First-principles data

When CaCsP in P4/nmm is calculated with r2SCAN+rVV10, the volume of the conventional unit cell is 204.8 Å³ and the number of atoms in the cell is 6. When SnAuAg4 in C2/m is calculated with r2SCAN meta-GGA, the volume of the conventional unit cell is 219.8 Å³ and the number of atoms in the cell is 12. We ran PET-OMat-S (machine-learned potential) on ordered Cs0.5K0.5Br in P-3m1 and found that its volume of the conventional unit cell (4 atoms) is 175.2 Å³. When rhombohedral S in R-3 is calculated with HSE06+D3, the volume of the conventional unit cell (hexagonal axes) is 468.8 Å³ and the number of atoms in the cell is 18. When AuPd5 in P4/mmm is calculated with PET-OMat-S (machine-learned potential), the volume of the conventional unit cell (Z = 1) is 94.45 Å³ and the volume per atom is 15.74 Å³. When Th3CeO8 in Cmmm is calculated with r2SCAN meta-GGA, the volume of the conventional unit cell is 344.4 Å³, the number of formula units Z is 2 and the volume per atom is 14.35 Å³. When Ca3Ga2V3O12 in Ia-3d is calculated with r2SCAN meta-GGA, the volume of the conventional unit cell is 1888 Å³ and the number of atoms in the cell is 160. When CuPd3Mg4 in R-3m is calculated with HSE06 hybrid DFT, the volume of the conventional unit cell (hexagonal axes) is 381.3 Å³, the number of atoms in the cell is 24 and the volume per atom is 15.89 Å³. We ran DFT (PBEsol) on Sr2OTe in Cmcm and found that its volume of the conventional unit cell (Z = 4) is 443.4 Å³ and its volume per atom is 27.71 Å³. We ran HSE06 hybrid DFT on HgCaRb2F6 in Fm-3m and found that its volume of the conventional unit cell (Z = 4) is 743.7 Å³. We ran DFT (PBEsol) on CrVN2 in Pmm2 and found that its volume of the conventional unit cell (4 atoms) is 32.22 Å³. We ran DFT (PBE) on fluorite-type scandium(II) hydride in Fm-3m and found that its volume of the conventional unit cell is 108.4 Å³ and its number of atoms in the cell is 12. We ran DFT (PBEsol) on NbCoO4 in C2/m and found that its volume of the conventional unit cell is 278.5 Å³ and its number of atoms in the cell is 24. We ran r2SCAN meta-GGA on Pd7Ga3 in C2/m and found that its volume of the conventional unit cell (20 atoms) is 293.0 Å³. We ran N12 on PdZr6Se2 in P-62m and found that its volume of the conventional unit cell (Z = 1) is 175.3 Å³. We ran vdW-DF3-opt1 on CuRb4KO2Se in P4/mmm and found that its volume of the conventional unit cell is 264.8 Å³, its number of atoms in the cell is 9 and its volume per atom is 29.42 Å³. We ran r2SCAN meta-GGA on Cu2KH3 in Cmcm and found that its volume of the conventional unit cell (24 atoms) is 346.6 Å³ and its volume per atom is 14.44 Å³. When MgZnO2 in R-3m is calculated with DFT (PBEsol), the volume of the conventional unit cell (hexagonal axes, 12 atoms) is 116.9 Å³. When Sn3Se2S2 in P-1 is calculated with DFT (PBEsol), the volume of the conventional unit cell is 182.5 Å³ and the number of formula units Z is 1. When Ni2TiAl in Fm-3m is calculated with optB88-vdW, the volume of the conventional unit cell (16 atoms) is 203.8 Å³. We ran EAM (force field) on Cu2NiPt in P4/mmm and found that its volume of the conventional unit cell (4 atoms) is 46.77 Å³ and its volume per atom is 11.69 Å³. When NbV2Rh3 in P4/mmm is calculated with DFT (PBEsol), the volume of the conventional unit cell (6 atoms) is 83.34 Å³. We ran r2SCAN meta-GGA on BiNd3O6 in R-3 and found that its volume of the conventional unit cell (hexagonal axes) is 1036 Å³, its number of atoms in the cell is 60 and its volume per atom is 17.27 Å³. When RuBaAsO6 in P312 is calculated with r2SCAN meta-GGA (remark: not the ground state), the volume of the conventional unit cell (9 atoms) is 129.0 Å³. We ran MACE-MPA-0 (machine-learned potential) on Pd8Ge3Si in Pmm2 and found that its volume of the conventional unit cell is 181.9 Å³ and its number of formula units Z is 1. When magnesium metastannate (MgSnO3) in Amm2 is calculated with B3LYP, the volume of the conventional unit cell is 170.3 Å³ and the number of atoms in the cell is 10. We ran PET-OMat-S (machine-learned potential) on Ni3Co3V2 in Pmmm and found that its volume of the conventional unit cell is 88.01 Å³, its number of atoms in the cell is 8 and its volume per atom is 11.00 Å³. We ran PET-OMat-S (machine-learned potential) on Co8Fe in I4/mmm and found that its volume of the conventional unit cell is 197.4 Å³, its number of formula units Z is 2 and its volume per atom is 10.97 Å³. We ran r2SCAN meta-GGA on Zn2Pt2Sr in I4/mmm and found that its volume of the conventional unit cell is 388.8 Å³, its number of atoms in the cell is 20 and its volume per atom is 19.44 Å³. When Ta7Ru in I4/mmm is calculated with r2SCAN-L, the volume of the conventional unit cell (16 atoms) is 280.6 Å³. We ran r2SCANh on Be8Cd8Ge16BiP31 in P1 and found that its volume of the conventional unit cell (Z = 1) is 1284 Å³. When 1T-vanadium(IV) sulfide is calculated with r2SCAN+rVV10, the volume of the conventional unit cell (3 atoms) is 52.80 Å³.